Simulation summary

With r²SCAN+rVV10 shifted to the HSE06 gap, we obtain for trigonal CsYGeBr₆ (P312, #149) a long-wavelength refractive index of 1.87, an electronic part of the relative permittivity (εel) of 3.50, a real refractive index (589 nm) of 1.94, a birefringence Δn at long wavelengths of 0.036, a birefringence Δn at 589 nm of 0.049 and an Abbe value of 18.

With r²SCAN+rVV10 shifted to the HSE06 gap, we obtain for triclinic C₁₄H₁₃F₃O₅ (P1̄, #2) a long-wavelength refractive index of 1.65, an electronic part of the relative permittivity (εel) of 2.73, a real refractive index (589 nm) of 1.68, a birefringence Δn at long wavelengths of 0.158, a birefringence Δn at 589 nm of 0.179 and an Abbe value of 34.

With r²SCAN, we obtain for hexagonal intermetallic Rh₂Ga (P6₃/mmc, #194) an electric field gradient (EFG) Vzz at gallium nuclei of 2.68 ×10²¹ V/m², a η of the EFG at Ga of 0.00, an unsigned quadrupole coupling constant (QCC) of Ga of 11.1 MHz and a position of the highest-frequency peak in the gallium NQR spectrum of 5.55 MHz.

With r²SCAN, we obtain for ScSnTaO6 (P42nm) an electric field gradient (EFG) Vzz at scandium nuclei of 2.56 ×10²¹ V/m², a η of the EFG at Sc of 0.28, an unsigned quadrupole coupling constant (QCC) of Sc of 13.6 MHz, a position of the highest-frequency peak in the scandium NQR spectrum of 2.89 MHz, an electric field gradient (EFG) Vzz at tin nuclei of -4.06 ×10²¹ V/m² and a η of the EFG at Sn of 0.27.

With r²SCAN+U, we obtain for Fe6OF11 (Amm2) a B/G of 3.33, a longitudinal sound velocity of 6.11 km/s, a transverse speed of sound of 2.83 km/s, an average elastic wave velocity vm of 3.19 km/s, a θ_Debye of 415 K and a κ_min of 1.3 W/(m K).

With r²SCAN with HSE06 band edges, we obtain for a Sb atom occupying a Ge lattice site in orthorhombic Bi₂GeO₅ (Cmc2₁, #36) a zero-phonon line (ZPL) for electron capture at q = 0 of 2.15 eV, a relaxation energy for electron capture in charge state 0 of 1.54 eV, an average phonon energy for electron capture in charge state 0 of 37 meV, a lower bound to the Huang-Rhys S factor for electron capture at a centre in charge state 0 of 41.5 and a classical barrier height Eb for radiationless electron capture at defect charge 0 of 0.06 eV.

Calculations on hexagonal intermetallic Hf₅CuSn₃ (P6₃/mcm, #193) with r²SCAN yield a PDOS(EF) of hafnium 5d orbitals per eV per atom of Hf of 1.14, a PDOS(EF) of copper 3d orbitals per eV per atom of Cu of 0.12, a PDOS(EF) of tin 5s orbitals per eV per atom of Sn of 0.016 and a PDOS(EF) of tin 5p orbitals per eV per atom of Sn of 0.12.

Calculations on monoclinic Ba₂NbO(PO₄)₂F (P2₁, #4) with r²SCAN + SOC yield a r2SCAN band gap with spin-orbit coupling of 3.66 eV.

Calculations on the cubic SnTe (100)/cubic PbTe (100) interface with r²SCAN+rVV10 yield a work per unit area to separate the interface into two free surfaces of 0.639 J m⁻², a shortest interatomic distance across the interface of 3.20 Å and an interface dipole potential of -0.000165 eV.

Calculations on La4YSe5 (I4/m) with r²SCAN+rVV10 yield a bandwidth of hyperbolic dispersion of 0.00 eV and an average interband ε₂ between 800 and 2500 nm of 5.3.

Calculations on monoclinic Y₆C₂Se₂S (C2/m, #12) with r²SCAN yield a stiffness coefficient c11 of 176 GPa, a stiffness coefficient c12 of 45.6 GPa, a stiffness coefficient c13 of 50.8 GPa, a stiffness coefficient c22 of 171 GPa, a stiffness coefficient c23 of 50.6 GPa and a stiffness coefficient c33 of 141 GPa.

Calculations on a (010) slab of monoclinic zirconium titanium nitride Zr₂TiN₂ (C2/m, #12) (d_slab = 4.6 Å) with r²SCAN+SOC yield a near-Fermi-level density of states (DOS, window half-width ≈ 0.2 eV) of 0.462 states/eV per atom.